DFT results

At the r2SCAN+U level, AgMn6(P3O10)(P2O7)2 (space group No. 11) shows a number of 2p electrons per oxygen atom in filled states of 5.1 and a centroid of the occupied O 2p PDOS (E_VBM = 0) of -4.55 eV.